DFT results

BiCaRb (Pnma) / r²SCAN+rVV10 / total spin moment per formula unit 0.00 μB
Fe2Rb3F7 (I4/mmm) / PBE+U / total magnetic moment 0.00 μB per formula unit
AlCr (I41/amd) / r2SCAN (remark: another spin order may be lower) / magnetic moment per formula unit 3.29 μB
Zn3(BO3)F3 (P63/m) / r2SCAN / magnetic moment per formula unit 0.00 μB
Nb13KO33 (P1) / r2SCAN / net moment m per formula unit 0.00 μ_B
GaZn2NaTe4 (I-42m) / r2SCAN / net magnetic moment 0.00 μB/formula unit
SnTi15Sr8Ba8O48 (Imm2) / r²SCANh / total magnetic moment per formula unit 0.00 μB
Os3WSc2 (P63/mmc) / LDA / magnetic moment 0.00 μB/formula unit
phase III Na2SO4 / r2SCAN / net moment 0.00 μB/formula unit
CaCu5-type Co5La / PBEsol / magnetic moment 6.67 μB/formula unit
PbBa (Cmcm) / r²SCAN+rVV10 / total magnetic moment per formula unit 0.00 μB
PuBe2TlF8 (P-1) / r²SCAN+U / total moment μ_tot 5.00 μB per formula unit